Crystal  Symmetry  Theory  ħω_ph at 50% of cumulative ρ(77 K) [meV]
tetragonal LaOsSi3  I4mm  DFT (r2SCAN)  15
tetragonal yttrium nickel borocarbide  I4/mmm  DFT (r2SCAN)  15
tetragonal PrOs2Si2  I4/mmm  DFT (r2SCAN)  14
L10 PtZn  -  PBEsol+SOC  11
orthorhombic SrNiIn4  Cmcm  DFT (r2SCAN)  9.2
TbHg  Pm-3m  DFT (r2SCAN)  5.7
LuAlSi  Cmcm  DFT (r2SCAN)  13
orthorhombic Ca2Cu5Al5  Pmmm  DFT (r2SCAN)  14
LaPtGe  I41md  DFT (r2SCAN)  8.5
CrB-type YSi  Cmcm  DFT (r2SCAN)  18
cubic Ho4Rh7Ge6  Im-3m  DFT (r2SCAN)  13
cubic Pd6ScO8  Fm-3m  DFT (r2SCAN)  9.3